Computed values

Hf₆MoSb₂ (P-62m)
functional: r2SCAN
interband part of Im ε(ω) at a photon energy of 0.5 eV: 85
interband part of Im ε(ω) at a photon energy of 0.75 eV: 48
interband part of Im ε(ω) at a photon energy of 1 eV: 46
interband part of Im ε(ω) at a photon energy of 1.25 eV: 31
interband part of Im ε(ω) at a photon energy of 1.5 eV: 29
interband part of Im ε(ω) at a photon energy of 2 eV: 19

ZrTi2PdN (P4/mmm)
functional: r2SCAN
interband part of Im ε(ω) at a photon energy of 0.5 eV: 44
interband part of Im ε(ω) at a photon energy of 0.75 eV: 32
interband part of Im ε(ω) at a photon energy of 1 eV: 26
interband part of Im ε(ω) at a photon energy of 1.25 eV: 27
interband part of Im ε(ω) at a photon energy of 1.5 eV: 26
interband part of Im ε(ω) at a photon energy of 2 eV: 16

Al₂ScTa (P4/mmm)
functional: r2SCAN
interband part of Im ε(ω) at a photon energy of 0.5 eV: 52
interband part of Im ε(ω) at a photon energy of 0.75 eV: 47
interband part of Im ε(ω) at a photon energy of 1 eV: 33
interband part of Im ε(ω) at a photon energy of 1.25 eV: 23
interband part of Im ε(ω) at a photon energy of 1.5 eV: 21
interband part of Im ε(ω) at a photon energy of 2 eV: 21

SrZnSn (P63/mmc)
functional: r2SCAN
interband part of Im ε(ω) at a photon energy of 0.5 eV: 3.2
interband part of Im ε(ω) at a photon energy of 0.75 eV: 0.15
interband part of Im ε(ω) at a photon energy of 1 eV: 0.59
interband part of Im ε(ω) at a photon energy of 1.25 eV: 32
interband part of Im ε(ω) at a photon energy of 1.5 eV: 21
interband part of Im ε(ω) at a photon energy of 2 eV: 29

V3Mn2Fe (P4/mmm)
functional: r2SCAN
interband part of Im ε(ω) at a photon energy of 0.5 eV: 36
interband part of Im ε(ω) at a photon energy of 0.75 eV: 34
interband part of Im ε(ω) at a photon energy of 1 eV: 36
interband part of Im ε(ω) at a photon energy of 1.25 eV: 22
interband part of Im ε(ω) at a photon energy of 1.5 eV: 18
interband part of Im ε(ω) at a photon energy of 2 eV: 20

BaInSr₂ (Immm)
functional: r2SCAN
interband part of Im ε(ω) at a photon energy of 0.5 eV: 47
interband part of Im ε(ω) at a photon energy of 0.75 eV: 30
interband part of Im ε(ω) at a photon energy of 1 eV: 22
interband part of Im ε(ω) at a photon energy of 1.25 eV: 16
interband part of Im ε(ω) at a photon energy of 1.5 eV: 11
interband part of Im ε(ω) at a photon energy of 2 eV: 7.4

Ir₂ScTi (P4/mmm)
functional: r2SCAN
interband part of Im ε(ω) at a photon energy of 3 eV: 19
interband part of Im ε(ω) at a photon energy of 5 eV: 14

La₃P₈Ru₈Y (P4/mmm)
functional: r2SCAN
interband part of Im ε(ω) at a photon energy of 3 eV: 12
interband part of Im ε(ω) at a photon energy of 5 eV: 10

B₄Ru₃Sc (Cmcm)
functional: r2SCAN
interband part of Im ε(ω) at a photon energy of 0.5 eV: 5.3
interband part of Im ε(ω) at a photon energy of 0.75 eV: 4.3
interband part of Im ε(ω) at a photon energy of 1 eV: 12
interband part of Im ε(ω) at a photon energy of 1.25 eV: 14
interband part of Im ε(ω) at a photon energy of 1.5 eV: 17
interband part of Im ε(ω) at a photon energy of 2 eV: 23

Ag₄Al₄Sc₃ (Immm)
functional: r2SCAN
interband part of Im ε(ω) at a photon energy of 3 eV: 11
interband part of Im ε(ω) at a photon energy of 5 eV: 7.6

Ac₂GeTe (R-3m)
functional: r2SCAN+rVV10
interband part of Im ε(ω) at a photon energy of 0.5 eV: 13
interband part of Im ε(ω) at a photon energy of 0.75 eV: 10
interband part of Im ε(ω) at a photon energy of 1 eV: 9.5
interband part of Im ε(ω) at a photon energy of 1.25 eV: 9.8
interband part of Im ε(ω) at a photon energy of 1.5 eV: 9.4
interband part of Im ε(ω) at a photon energy of 2 eV: 6.8

Ga₂Mn₃Zn (P4/mmm)
functional: r2SCAN
interband part of Im ε(ω) at a photon energy of 3 eV: 16
interband part of Im ε(ω) at a photon energy of 5 eV: 8.5

Cr₄CuMnS₈ (F-43m)
functional: r2SCAN
interband part of Im ε(ω) at a photon energy of 3 eV: 8.9
interband part of Im ε(ω) at a photon energy of 5 eV: 6.6

AsNi₅Sc (P4/mmm)
functional: r2SCAN
interband part of Im ε(ω) at a photon energy of 0.5 eV: 19
interband part of Im ε(ω) at a photon energy of 0.75 eV: 27
interband part of Im ε(ω) at a photon energy of 1 eV: 36
interband part of Im ε(ω) at a photon energy of 1.25 eV: 53
interband part of Im ε(ω) at a photon energy of 1.5 eV: 47
interband part of Im ε(ω) at a photon energy of 2 eV: 25

AuCuHf₄ (P4/mmm)
functional: r2SCAN
interband part of Im ε(ω) at a photon energy of 3 eV: 20
interband part of Im ε(ω) at a photon energy of 5 eV: 8.0

Ag₄In₃SnSr₂ (P-4m2)
functional: r2SCAN
interband part of Im ε(ω) at a photon energy of 3 eV: 6.5
interband part of Im ε(ω) at a photon energy of 5 eV: 4.4

In₃Sn₂Sr₂ (C2/m)
functional: r2SCAN
interband part of Im ε(ω) at a photon energy of 3 eV: 10
interband part of Im ε(ω) at a photon energy of 5 eV: 4.4

FeMn₂Ti₃ (P4/mmm)
functional: r2SCAN
interband part of Im ε(ω) at a photon energy of 3 eV: 20
interband part of Im ε(ω) at a photon energy of 5 eV: 11

Au₃Ba₂Zn₆ (P-62m)
functional: r2SCAN
interband part of Im ε(ω) at a photon energy of 3 eV: 8.0
interband part of Im ε(ω) at a photon energy of 5 eV: 4.8

Hf3Ir2Sn3 (P-62m)
functional: r2SCAN
interband part of Im ε(ω) at a photon energy of 3 eV: 19
interband part of Im ε(ω) at a photon energy of 5 eV: 13

SrPt3Bi3 (P63/m)
functional: r2SCAN+rVV10
interband part of Im ε(ω) at a photon energy of 3 eV: 12
interband part of Im ε(ω) at a photon energy of 5 eV: 8.1

AgNbS₂ (P6₃/mmc)
functional: r2SCAN
interband part of Im ε(ω) at a photon energy of 3 eV: 8.4
interband part of Im ε(ω) at a photon energy of 5 eV: 14

As₄CoPd (P2/m)
functional: r2SCAN
interband part of Im ε(ω) at a photon energy of 3 eV: 22
interband part of Im ε(ω) at a photon energy of 5 eV: 9.8

BaH₂NiSb (P6₃/mmc)
functional: r2SCAN
interband part of Im ε(ω) at a photon energy of 3 eV: 4.2
interband part of Im ε(ω) at a photon energy of 5 eV: 6.0

CIn₂La₄ (I4₁/amd)
functional: r2SCAN
interband part of Im ε(ω) at a photon energy of 0.5 eV: 32
interband part of Im ε(ω) at a photon energy of 0.75 eV: 30
interband part of Im ε(ω) at a photon energy of 1 eV: 29
interband part of Im ε(ω) at a photon energy of 1.25 eV: 35
interband part of Im ε(ω) at a photon energy of 1.5 eV: 32
interband part of Im ε(ω) at a photon energy of 2 eV: 21

Pt₃SbY (I4mm)
functional: r2SCAN
interband part of Im ε(ω) at a photon energy of 3 eV: 14
interband part of Im ε(ω) at a photon energy of 5 eV: 7.1

AgCuIn (Ima2)
functional: r2SCAN
interband part of Im ε(ω) at a photon energy of 0.5 eV: 22
interband part of Im ε(ω) at a photon energy of 0.75 eV: 69
interband part of Im ε(ω) at a photon energy of 1 eV: 58
interband part of Im ε(ω) at a photon energy of 1.25 eV: 50
interband part of Im ε(ω) at a photon energy of 1.5 eV: 48
interband part of Im ε(ω) at a photon energy of 2 eV: 25

InY₂Zn₅ (Cmcm)
functional: r2SCAN
interband part of Im ε(ω) at a photon energy of 0.5 eV: 99
interband part of Im ε(ω) at a photon energy of 0.75 eV: 51
interband part of Im ε(ω) at a photon energy of 1 eV: 30
interband part of Im ε(ω) at a photon energy of 1.25 eV: 28
interband part of Im ε(ω) at a photon energy of 1.5 eV: 25
interband part of Im ε(ω) at a photon energy of 2 eV: 15

SrRuIrAs2 (I-4m2)
functional: r2SCAN
interband part of Im ε(ω) at a photon energy of 3 eV: 11
interband part of Im ε(ω) at a photon energy of 5 eV: 7.5

Sc₂Se (P6₃/mmc)
functional: r2SCAN
interband part of Im ε(ω) at a photon energy of 0.5 eV: 6.8
interband part of Im ε(ω) at a photon energy of 0.75 eV: 9.3
interband part of Im ε(ω) at a photon energy of 1 eV: 13
interband part of Im ε(ω) at a photon energy of 1.25 eV: 19
interband part of Im ε(ω) at a photon energy of 1.5 eV: 15
interband part of Im ε(ω) at a photon energy of 2 eV: 11

GaMg₃Sr₄ (P4/mmm)
functional: r2SCAN
interband part of Im ε(ω) at a photon energy of 0.5 eV: 77
interband part of Im ε(ω) at a photon energy of 0.75 eV: 28
interband part of Im ε(ω) at a photon energy of 1 eV: 14
interband part of Im ε(ω) at a photon energy of 1.25 eV: 13
interband part of Im ε(ω) at a photon energy of 1.5 eV: 11
interband part of Im ε(ω) at a photon energy of 2 eV: 12

Al₂Nb₃Ti₃ (Pmmm)
functional: r2SCAN
interband part of Im ε(ω) at a photon energy of 0.5 eV: 78
interband part of Im ε(ω) at a photon energy of 0.75 eV: 55
interband part of Im ε(ω) at a photon energy of 1 eV: 41
interband part of Im ε(ω) at a photon energy of 1.25 eV: 36
interband part of Im ε(ω) at a photon energy of 1.5 eV: 33
interband part of Im ε(ω) at a photon energy of 2 eV: 29